DFT results

[r²SCAN+rVV10] monoclinic BiTm2Cs3Te6 [C2/m]: electrons per atom (filled shells, Cs 5p) = 6.0, band centre from the valence band top (filled shells, Cs 5p) = -8.59 eV, electrons per atom (filled shells, Tm 5d) = 1.8, electrons per atom (filled shells, Bi 6s) = 2.0, band centre from the valence band top (filled shells, Bi 6s) = -10.26 eV, electrons per atom (filled shells, Bi 6p) = 2.4
[DFT-r2SCAN] rhombohedral Ag3LiRb2F12 [R-3]: hole mass (in the ab plane) = 3.9 m_e, hole mass (along c) = 15 m_e
[r²SCAN+U] ScCrF5 [P21/c]: electron mass (along a) = 2.4 m_e, electron mass (along b) = 2.8 m_e, electron mass (normal to the ab plane) = 17 m_e
[DFT-HSE06] rhombohedral HgMgSe2 [R3m], (01-18) face, outermost layer MgSe (out of HgMgSe2), subsurface HgMgSe2, from the bulk band edges: surface electron affinity = 5.2 eV